Computed values

crystal, symmetry, case, functional, remark, result
strontium copper oxide (SrCu2O2), I4_1/amd, point defect Sr_Cu, r2SCAN with HSE06 band edges, further charges may be stable, ZPL position for hole capture by a center of charge -1 2.80 eV; Franck–Condon relaxation energy on hole trapping by the -1 charge state 0.22 eV; emission maximum assuming radiative hole capture by a center of charge -1 2.58 eV; emission bandwidth at 300 K for hole capture by a center of charge -1 0.25 eV
zinc-blende AsGa, F-43m, point defect Hf_Ga, DD-RSH-CAM, -, "ZPL position for hole capture by a center of charge 0 1.37 eV; Franck–Condon relaxation energy on hole trapping by the 0 charge state 0.12 eV; average phonon energy for hole capture in charge state 0 24 meV; lower bound on the Huang–Rhys factor S for hole capture in charge state 0 4.9; ΔEb (classical, nonradiative hole capture, q = 0) 3.32 eV; emission maximum assuming radiative hole capture by a center of charge 0 1.25 eV"